Calculated properties

fcc Al(111)/cubic Th$_3$P$_4$(110), coincidence cell 3
functional: r2SCAN+rVV10
minimum distance across the interface d$_{min}$: 2.38 angstrom
dipole potential step across the interface: 0.0190 eV

orthorhombic Ti$_3$MoNi in #63
functional: r²SCAN
Fermi-level DOS projected onto Ti 3d orbitals (per eV per Ti atom): 0.83
Fermi-level DOS projected onto Mo 4d orbitals (per eV per Mo atom): 0.42
Fermi-level DOS projected onto Ni 3d orbitals (per eV per Ni atom): 0.44

La2FeRu2 in Immm
functional: r2SCAN + spin-orbit coupling
La orbital moment for magnetization along the b axis: -0.003 μB

monoclinic CaAu$_8$In$_2$ in #12
functional: r²SCAN
stiffness matrix element C$_{46}$: -3.1 GPa

tetragonal ordered Na$_{1.5}$Li$_{0.5}$ZnSiS$_4$ in #81
functional: r²SCAN
bulk modulus B: 41 GPa

cubic Rb$_2$NbCl$_6$ in #225, O incorporated on the Cl sublattice ($\mathrm{O_{Cl}}$), site fraction 1/24
functional: GGA-PBEsol
density of electronic states g(E) within roughly 0.4 eV on either side of the Fermi level: 0.667 states/eV per atom

PbFCl-type BaHCl(101) with a hexagonal LaSeF(10-14) overlayer, coincidence cell 4
functional: r2SCAN+rVV10 with HSE06 band edges
valence band offset E$_v$(LaSeF) − E$_v$(BaHCl): 1.04 eV
conduction band offset E$_c$(LaSeF) − E$_c$(BaHCl): -0.947 eV

monoclinic SrSb$_5$ in #12
functional: r2SCAN+rVV10
400–700 nm absorption cross section per volume of a sphere in water in the small-particle limit: 12 μm²/μm³
700–1350 nm absorption cross section per volume of a sphere in water in the small-particle limit: 3.3 μm²/μm³